Task: estimate the r2SCAN result for MnPt₅Ag₂ (I4/mmm).
Answer: convex hull distance ΔE_hull 52 meV atom⁻¹, E_coh per atom 4.92 eV/atom, D(EF) 0.60 per eV per atom, unenhanced Sommerfeld coefficient γ 11.20 mJ/(mol K²), theoretical density 16.59 g/cm3 and heat of formation with spin-orbit effects included -0.226 eV/atom

Q: What does r2SCAN give for Hf₂Ta₅Co₆ (R3̄m)?
A: The convex hull distance ΔE_hull is 107 meV atom⁻¹, the E_coh per atom is 6.38 eV/atom, the D(EF) is 0.88 per eV per atom, the unenhanced Sommerfeld coefficient γ is 26.9 mJ/(mol K²), the theoretical density is 14.05 g/cm3 and the heat of formation with spin-orbit effects included is -0.164 eV/atom.